DFT results

crystal & symmetry & system & measured & functional & remark & result \\
\hline
AuIrS2 & R-3m & - & - & hybrid DFT (HSE06) & - & formation enthalpy -0.49 eV atom⁻¹ \\
orthorhombic ScPdGa & Pnma, No. 62 & - & - & DFT (r2SCAN) & - & resistivity ρ at 300 K 39.0 μΩ cm \\
monoclinic TaMo$_{3}$SeS$_{5}$Te$_{2}$ & Cm, No. 8 & - & - & r²SCAN+D3(BJ) & - & D$_{calc}$ 6.525 g/cc; mean distance to the closest neighbouring atom 2.472 angstrom; unit-cell parameter a 26.62 angstrom; unit-cell parameter b 3.266 angstrom; c 5.731 angstrom; β (conventional cell) 100.2 ° \\
tetragonal Na$_{2}$CAs$_{2}$ & I4/mmm, No. 139 & - & - & PET-MAD-S 1.6 (machine-learned potential) & doubtful: the cell is unstable against strain in DFT & single-crystal elastic constant C11 38.00 GPa; single-crystal elastic constant C12 10.82 GPa; single-crystal elastic constant C13 7.54 GPa; single-crystal elastic constant C33 6.34 GPa; single-crystal elastic constant C44 -5.06 GPa \\
orthorhombic ZrSe$_{5}$ & Cmcm, No. 63 & - & - & r²SCAN+rVV10 & - & compression modulus 30 GPa \\
gallium arsenide & - & S$_\text{As}$-Zn$_\text{Ga}$ pair & - & hybrid DFT (HSE06) & - & binding energy for E$_{F}$ at the VBM (positive = bound) 0.58 eV; binding energy for E$_{F}$ at midgap (positive = bound) 0.58 eV; binding energy for E$_{F}$ at the CBM (positive = bound) 0.58 eV; binding energy for neutral pair from neutral constituents (positive = bound) 1.93 eV \\
triclinic La$_{2}$B$_{4}$O$_{9}$ & P-1, No. 2 & - & - & hybrid DFT (HSE06) & - & theoretical minimum vertical gap between the valence and conduction bands 6.91 eV; theoretical SOC-corrected band gap 6.89 eV \\
orthorhombic ZrNiRh$_{2}$ & Pmmm, No. 47 & - & - & WC & - & D(E) averaged from about 0.4 eV below to about 0.4 eV above E$_{F}$ 0.983 states/eV per atom \\
trigonal LaTiSbO$_{6}$ & P-31c, No. 163 & - & - & DFT (r2SCAN) & - & ω$_{LO}$,max 714 1/cm \\
B1 sodium iodide & - & - & band gap = 5.89 eV & r²SCAN-L & - & theoretical minimum vertical gap between the valence and conduction bands 4.31 eV \\
monoclinic GdV$_{2}$O$_{4}$ & C2, No. 5 & - & - & r²SCAN+U & - & net spin moment 0.00 μB per atom \\
orthorhombic SrSeBr & Cmce, No. 64 & - & - & r²SCAN+rVV10 & - & theoretical band gap E$_{g}$ 0.00 eV \\
tetragonal ScRuRh$_{2}$B & P4/mmm, No. 123 & 99Ru Mössbauer parameters & - & DFT (r2SCAN) & - & Ru Mössbauer shift δ (w.r.t. Ru metal) -0.29 mm/s; Ru quadrupole coupling constant -0.75 mm/s; zz component of the Ru electric-field-gradient tensor in its principal axis system -9.67 ×10²¹ V/m²; Ru-site field-gradient asymmetry parameter 0.00 \\
rhombohedral CrSn$_{4}$Se$_{8}$ & R-3m, No. 166 & neutral point defect V$_\text{Se}$ (3-fold site), 26-atom cell & - & DFT (PBEsol) & - & average outward relaxation of the first-neighbor shell around the defect 0.035 angstrom; largest host-atom relaxation distance 0.288 angstrom \\
tetragonal MgBeSe$_{2}$ & I-42d, No. 122 & - & - & r²SCANh & - & theoretical minimum direct energy gap 3.794 eV \\
tetragonal La$_{8}$RuIr$_{5}$ & I-4, No. 82 & - & - & DFT (r2SCAN) & - & theoretical band gap E$_{g}$ 0.00 eV \\
(1 0 -1)-oriented monoclinic NaH$_{2}$AsO$_{4}$·H$_{2}$O surface & P2$_{1}$/m, No. 11 & terminated by O over H and H, from the bulk band edges & - & r²SCAN+rVV10 & - & surface electron affinity (EA) 3.33 eV \\
Pb5ZnSe5Te & P3 & - & - & DFT (r2SCAN) & - & mean atomic volume 35.1 Å^3/atom \\
chalcopyrite copper iron sulfide & - & - & formation enthalpy = -45.5 kcal/mol (298 K) & vdW-DF-cx & - & formation enthalpy -0.38 eV atom⁻¹ \\
orthorhombic DyCu2Al5 & Immm & - & - & DFT (r2SCAN) & - & G-modulus 67 GPa; Young's modulus of elasticity 166 GPa \\
monoclinic Rb$_{3}$HgF$_{6}$ & P2$_{1}$/c, No. 14 & - & - & hybrid DFT (HSE06) & - & max abs(m) in Hg atomic spheres 0.36 μ_B; max abs(m) in F atomic spheres 0.17 μ_B \\
Rb2MnI6 & Fm-3m & - & - & r²SCAN+U+rVV10 & - & optical dielectric constant (real part, 633 nm) 2.3; imaginary part of the dielectric function at 633 nm 0.81 \\
MoSi2-type Au$_{2}$Al & - & +2% biaxial strain in the (110) plane & - & r²SCAN+SOC & - & D(E) averaged from about 0.2 eV below to about 0.2 eV above E$_{F}$ 0.221 states/eV per atom; average band velocity magnitude at E$_{F}$ 12.01 10⁵ m/s; half-trace of the in-plane stress tensor (compression negative) 2.797 GPa \\
orthorhombic CoSCl & Pmmn, No. 59 & - & - & r²SCAN+rVV10 & - & in-plane m$_{e}$* 0.38 mₑ; electron effective mass m$_{n}$* (density of states) 1.4 mₑ; effective DOS N$_{c}$ (T = 300 K) 4.3e+19 per cm³; energy separation between the two lowest conduction bands 0.05 eV; hole eff. mass 0.28 mₑ; effective hole mass in the layer plane 0.19 mₑ \\